Simulation summary

When Ru₂TiSi (space group Fm-3m) is calculated with r2SCAN meta-GGA, the isochoric heat capacity CV at T = 50 K is 9.2 J/(mol K), the isochoric heat capacity CV at T = 100 K is 40.8 J/(mol K), the isochoric heat capacity CV at T = 200 K is 76.8 J/(mol K), the isochoric heat capacity CV at T = 298 K is 88.0 J/(mol K), the isochoric heat capacity CV at T = 600 K is 96.8 J/(mol K) and the isochoric heat capacity CV at T = 1000 K is 98.8 J/(mol K).
When cubic rubidium hexafluoromanganate(IV) (Rb2MnF6) is calculated with r²SCAN+U, the isochoric heat capacity CV at T = 50 K is 67.5 J/(mol K), the isochoric heat capacity CV at T = 100 K is 112.5 J/(mol K), the isochoric heat capacity CV at T = 200 K is 163.8 J/(mol K), the isochoric heat capacity CV at T = 298 K is 189.0 J/(mol K), the isochoric heat capacity CV at T = 600 K is 214.2 J/(mol K) and the isochoric heat capacity CV at T = 1000 K is 220.5 J/(mol K).
We ran r²SCAN+rVV10 on NaH₆TeO₆F (space group R3) and found that its isochoric heat capacity CV at T = 50 K is 32 J/(mol K), its isochoric heat capacity CV at T = 100 K is 81 J/(mol K), its isochoric heat capacity CV at T = 200 K is 150 J/(mol K), its isochoric heat capacity CV at T = 298 K is 198 J/(mol K), its isochoric heat capacity CV at T = 600 K is 273 J/(mol K) and its isochoric heat capacity CV at T = 1000 K is 315 J/(mol K).
When NaSi (sodium silicide) (space group C2/c) is calculated with r2SCAN meta-GGA, the isochoric heat capacity CV at T = 50 K is 15.6 J/(mol K), the isochoric heat capacity CV at T = 100 K is 30.2 J/(mol K), the isochoric heat capacity CV at T = 200 K is 41.8 J/(mol K), the isochoric heat capacity CV at T = 298 K is 45.6 J/(mol K), the isochoric heat capacity CV at T = 600 K is 48.8 J/(mol K) and the isochoric heat capacity CV at T = 1000 K is 49.4 J/(mol K).
We ran r2SCAN meta-GGA on orthorhombic cobalt diselenide (CoSe2) (space group Pnnm) and found that its isochoric heat capacity CV at T = 50 K is 15.9 J/(mol K), its isochoric heat capacity CV at T = 100 K is 45.0 J/(mol K), its isochoric heat capacity CV at T = 200 K is 65.1 J/(mol K), its isochoric heat capacity CV at T = 298 K is 70.2 J/(mol K), its isochoric heat capacity CV at T = 600 K is 73.5 J/(mol K) and its isochoric heat capacity CV at T = 1000 K is 74.4 J/(mol K). When CoSe2 (Pa-3) is measured, the heat capacity is 75.6 J/(mol K) (298 K, slightly extrapolated from data up to 282 K, read from graph).
We ran r²SCAN+rVV10 on BiSb₂Te₃ (space group P-3m1) and found that its isochoric heat capacity CV at T = 50 K is 90.6 J/(mol K), its isochoric heat capacity CV at T = 100 K is 129.6 J/(mol K), its isochoric heat capacity CV at T = 200 K is 144.0 J/(mol K), its isochoric heat capacity CV at T = 298 K is 147.0 J/(mol K), its isochoric heat capacity CV at T = 600 K is 148.8 J/(mol K) and its isochoric heat capacity CV at T = 1000 K is 149.4 J/(mol K).
We ran r²SCAN+U on Sc₂GaVO₆ (space group R3) and found that its isochoric heat capacity CV at T = 50 K is 15 J/(mol K), its isochoric heat capacity CV at T = 100 K is 62 J/(mol K), its isochoric heat capacity CV at T = 200 K is 146 J/(mol K), its isochoric heat capacity CV at T = 298 K is 190 J/(mol K), its isochoric heat capacity CV at T = 600 K is 232 J/(mol K) and its isochoric heat capacity CV at T = 1000 K is 243 J/(mol K).
We ran r2SCAN meta-GGA on CaMgSnO4 (space group Imma) and found that its isochoric heat capacity CV at T = 50 K is 14.0 J/(mol K), its isochoric heat capacity CV at T = 100 K is 48.3 J/(mol K), its isochoric heat capacity CV at T = 200 K is 105.7 J/(mol K), its isochoric heat capacity CV at T = 298 K is 135.1 J/(mol K), its isochoric heat capacity CV at T = 600 K is 163.1 J/(mol K) and its isochoric heat capacity CV at T = 1000 K is 170.1 J/(mol K).
When Cd2ZnTe3 (space group Cc) is calculated with r²SCAN+rVV10, the isochoric heat capacity CV at T = 50 K is 73.8 J/(mol K), the isochoric heat capacity CV at T = 100 K is 118.8 J/(mol K), the isochoric heat capacity CV at T = 200 K is 140.4 J/(mol K), the isochoric heat capacity CV at T = 298 K is 145.2 J/(mol K), the isochoric heat capacity CV at T = 600 K is 148.8 J/(mol K) and the isochoric heat capacity CV at T = 1000 K is 149.4 J/(mol K).
When Ba₃MgSi₂O₈ (space group P-3) is calculated with r2SCAN meta-GGA, the isochoric heat capacity CV at T = 50 K is 59 J/(mol K), the isochoric heat capacity CV at T = 100 K is 130 J/(mol K), the isochoric heat capacity CV at T = 200 K is 214 J/(mol K), the isochoric heat capacity CV at T = 298 K is 260 J/(mol K), the isochoric heat capacity CV at T = 600 K is 318 J/(mol K) and the isochoric heat capacity CV at T = 1000 K is 336 J/(mol K).
We ran r2SCAN meta-GGA on HT-clinoenstatite magnesium metasilicate (MgSiO3) and found that its isochoric heat capacity CV at T = 50 K is 5.5 J/(mol K), its isochoric heat capacity CV at T = 100 K is 24.0 J/(mol K), its isochoric heat capacity CV at T = 200 K is 59.0 J/(mol K), its isochoric heat capacity CV at T = 298 K is 80.5 J/(mol K), its isochoric heat capacity CV at T = 600 K is 108.5 J/(mol K) and its isochoric heat capacity CV at T = 1000 K is 118.0 J/(mol K). Experimentally, MgSiO3 (phase not stated) has a heat capacity of 19.56 cal/(mol K) (298 K).
When AgAuIn₂O₄ (space group P-6m2) is calculated with r2SCAN meta-GGA, the isochoric heat capacity CV at T = 50 K is 48.0 J/(mol K), the isochoric heat capacity CV at T = 100 K is 84.8 J/(mol K), the isochoric heat capacity CV at T = 200 K is 136.8 J/(mol K), the isochoric heat capacity CV at T = 298 K is 164.0 J/(mol K), the isochoric heat capacity CV at T = 600 K is 188.8 J/(mol K) and the isochoric heat capacity CV at T = 1000 K is 195.2 J/(mol K).
We ran r2SCAN meta-GGA on β-stannous pyrophosphate (Sn2P2O7) (space group P-1) and found that its isochoric heat capacity CV at T = 50 K is 52 J/(mol K), its isochoric heat capacity CV at T = 100 K is 96 J/(mol K), its isochoric heat capacity CV at T = 200 K is 152 J/(mol K), its isochoric heat capacity CV at T = 298 K is 187 J/(mol K), its isochoric heat capacity CV at T = 600 K is 240 J/(mol K) and its isochoric heat capacity CV at T = 1000 K is 260 J/(mol K).
When ScAs₃O₉ (space group Cc) is calculated with r2SCAN meta-GGA, the isochoric heat capacity CV at T = 50 K is 42 J/(mol K), the isochoric heat capacity CV at T = 100 K is 104 J/(mol K), the isochoric heat capacity CV at T = 200 K is 186 J/(mol K), the isochoric heat capacity CV at T = 298 K is 231 J/(mol K), the isochoric heat capacity CV at T = 600 K is 290 J/(mol K) and the isochoric heat capacity CV at T = 1000 K is 311 J/(mol K).
When CsHf₂(PO₄)₃ (space group R-3c) is calculated with r2SCAN meta-GGA, the isochoric heat capacity CV at T = 50 K is 63 J/(mol K), the isochoric heat capacity CV at T = 100 K is 140 J/(mol K), the isochoric heat capacity CV at T = 200 K is 239 J/(mol K), the isochoric heat capacity CV at T = 298 K is 301 J/(mol K), the isochoric heat capacity CV at T = 600 K is 389 J/(mol K) and the isochoric heat capacity CV at T = 1000 K is 425 J/(mol K).
We ran r2SCAN meta-GGA on SrGe₄O₉ (space group P321) and found that its isochoric heat capacity CV at T = 50 K is 43 J/(mol K), its isochoric heat capacity CV at T = 100 K is 106 J/(mol K), its isochoric heat capacity CV at T = 200 K is 195 J/(mol K), its isochoric heat capacity CV at T = 298 K is 249 J/(mol K), its isochoric heat capacity CV at T = 600 K is 315 J/(mol K) and its isochoric heat capacity CV at T = 1000 K is 336 J/(mol K).
When cubic Laves phase SrIr₂ is calculated with r2SCAN meta-GGA, the isochoric heat capacity CV at T = 50 K is 35.7 J/(mol K), the isochoric heat capacity CV at T = 100 K is 59.7 J/(mol K), the isochoric heat capacity CV at T = 200 K is 70.5 J/(mol K), the isochoric heat capacity CV at T = 298 K is 72.9 J/(mol K), the isochoric heat capacity CV at T = 600 K is 74.4 J/(mol K) and the isochoric heat capacity CV at T = 1000 K is 74.7 J/(mol K).
We ran r2SCAN meta-GGA on AlCrRhO₆ (space group P4₂nm) and found that its isochoric heat capacity CV at T = 50 K is 8.1 J/(mol K), its isochoric heat capacity CV at T = 100 K is 41.4 J/(mol K), its isochoric heat capacity CV at T = 200 K is 113.4 J/(mol K), its isochoric heat capacity CV at T = 298 K is 157.5 J/(mol K), its isochoric heat capacity CV at T = 600 K is 203.4 J/(mol K) and its isochoric heat capacity CV at T = 1000 K is 216.9 J/(mol K).
When LiMn(SO₄)(OH) (lithium manganese hydroxysulfate) (space group P2₁/c) is calculated with r²SCAN+U, the isochoric heat capacity CV at T = 50 K is 22.5 J/(mol K), the isochoric heat capacity CV at T = 100 K is 58.5 J/(mol K), the isochoric heat capacity CV at T = 200 K is 109.8 J/(mol K), the isochoric heat capacity CV at T = 298 K is 142.2 J/(mol K), the isochoric heat capacity CV at T = 600 K is 187.2 J/(mol K) and the isochoric heat capacity CV at T = 1000 K is 205.2 J/(mol K).
We ran r2SCAN meta-GGA on ZrGeO4 (space group I41/amd) and found that its isochoric heat capacity CV at T = 50 K is 10.8 J/(mol K), its isochoric heat capacity CV at T = 100 K is 42.6 J/(mol K), its isochoric heat capacity CV at T = 200 K is 85.8 J/(mol K), its isochoric heat capacity CV at T = 298 K is 108.6 J/(mol K), its isochoric heat capacity CV at T = 600 K is 135.6 J/(mol K) and its isochoric heat capacity CV at T = 1000 K is 144.0 J/(mol K).
We ran r2SCAN meta-GGA on CuBSe₂ (space group Pna2₁) and found that its isochoric heat capacity CV at T = 50 K is 20.8 J/(mol K), its isochoric heat capacity CV at T = 100 K is 48.4 J/(mol K), its isochoric heat capacity CV at T = 200 K is 74.0 J/(mol K), its isochoric heat capacity CV at T = 298 K is 84.8 J/(mol K), its isochoric heat capacity CV at T = 600 K is 95.2 J/(mol K) and its isochoric heat capacity CV at T = 1000 K is 98.0 J/(mol K).
We ran r²SCAN+rVV10 on Rb3AsSe4 (space group Pnma) and found that its isochoric heat capacity CV at T = 50 K is 109.6 J/(mol K), its isochoric heat capacity CV at T = 100 K is 157.6 J/(mol K), its isochoric heat capacity CV at T = 200 K is 185.6 J/(mol K), its isochoric heat capacity CV at T = 298 K is 192.8 J/(mol K), its isochoric heat capacity CV at T = 600 K is 197.6 J/(mol K) and its isochoric heat capacity CV at T = 1000 K is 199.2 J/(mol K).
We ran r²SCAN+rVV10 on C₁₂H₂₄Cl₂CuMn₂N₄O₈ (space group P-1) and found that its isochoric heat capacity CV at T = 50 K is 138 J/(mol K), its isochoric heat capacity CV at T = 100 K is 260 J/(mol K), its isochoric heat capacity CV at T = 200 K is 413 J/(mol K), its isochoric heat capacity CV at T = 298 K is 535 J/(mol K), its isochoric heat capacity CV at T = 600 K is 827 J/(mol K) and its isochoric heat capacity CV at T = 1000 K is 1028 J/(mol K).
We ran r2SCAN meta-GGA on orthorhombic ruthenium sesquisilicide (Ru2Si3) and found that its isochoric heat capacity CV at T = 50 K is 13.0 J/(mol K), its isochoric heat capacity CV at T = 100 K is 46.0 J/(mol K), its isochoric heat capacity CV at T = 200 K is 89.0 J/(mol K), its isochoric heat capacity CV at T = 298 K is 106.0 J/(mol K), its isochoric heat capacity CV at T = 600 K is 119.5 J/(mol K) and its isochoric heat capacity CV at T = 1000 K is 123.0 J/(mol K).